Crystal, Space group, Theory, Cell volume V [Å³], Number of formula units Z, Volume per atom [Å³]
orthorhombic GdSn22TaO48, "Cmm2, No. 35", r2SCANh, 1741, 2, 12.09